First-principles data

- triclinic Ba(PF6)F [P-1, No. 2], vacancy on the F sublattice, 2i site at (0.28, 0.59, 0.59): r2SCAN with HSE06 band edges emission bandwidth at 300 K for hole capture by a center of charge -1 1.02 eV
- monoclinic BaGeSiS4 [P2_1/m, No. 11], Ga on the Ge site: r2SCAN+rVV10 with HSE06 band edges luminescence band width at 300 K for capture of an electron by the defect with charge 0 0.51 eV
- monoclinic CuAlTeS [Cc, No. 9], Mg on the Cu site: r2SCAN with HSE06 band edges (remark: further charges may be stable) emission bandwidth at 300 K for hole capture by a center of charge -1 0.52 eV
- t-zirconium oxide, Co on the Zr site: HSE06 hybrid DFT (remark: further charges may be stable) luminescence band width at 300 K for capture of an electron by the defect with charge -1 0.70 eV
- monoclinic Ho2Si4CN6 [P2_1/c, No. 14], vacancy on the Si sublattice, Wyckoff 4e, x = 0.18, y = 0.23, z = 0.66: r2SCAN with HSE06 band edges (remark: further charges may be stable) luminescence band width at 300 K for capture of an electron by the defect with charge -2 0.55 eV
- Cd2GeSiAs4 [I-4], Si vacancy: r2SCAN+rVV10 with HSE06 band edges (remark: further charges may be stable) emission bandwidth at 300 K for hole capture by a center of charge -2 0.31 eV
- monoclinic Y(SeO3)F [P2_1/m, No. 11], N on the O site, Wyckoff 2e, x = 0.08, y = 0.25, z = 0.48: r2SCAN with HSE06 band edges luminescence band width at 300 K for capture of an electron by the defect with charge 0 0.62 eV
- defect chalcopyrite zinc thiogallate [I-4, No. 82], Li on the Zn site: r2SCAN with HSE06 band edges (remark: further charges may be stable) luminescence band width at 300 K for capture of an electron by the defect with charge 0 0.43 eV